First-principles data

crystal, space group, method, result
NaMgCl3, R-3, r2SCAN, mean Bader basin volume (Na) 9.3 Å³; mean Bader basin volume (Mg) 5.6 Å³; mean Bader basin volume (Cl) 32.8 Å³
Br4F2HfTl2, C2/m, r2SCAN+rVV10, mean Bader basin volume (Tl) 30.4 Å³; mean Bader basin volume (Hf) 11.5 Å³; mean Bader basin volume (Br) 33.4 Å³; mean Bader basin volume (F) 16.4 Å³
CsMgPdF6, Imma, r2SCAN, mean Bader basin volume (Cs) 38.4 Å³; mean Bader basin volume (Mg) 4.4 Å³; mean Bader basin volume (Pd) 12.2 Å³; mean Bader basin volume (F) 14.9 Å³
HfPd6Zn, P4/mmm, r2SCAN, mean Bader basin volume (Hf) 12.2 Å³; mean Bader basin volume (Pd) 16.3 Å³; mean Bader basin volume (Zn) 11.6 Å³